First-principles data

AlAgSr (space group No. 62) was studied in DFT-r2SCAN, where its unit cell volume (12 atoms) equals 296.2 Å³.

Within DFT-HSE06, plutonium hexaboride (PuB6) (space group No. 123) is found to have a unit cell volume of 69.54 Å³, a number of atoms in the cell of 7 and a volume per atom of 9.934 Å³.